Computed values

CuTa2Sb3 in P-4m2 by LAK -> volume of the conventional unit cell 122.6 Å³, number of atoms in the cell 6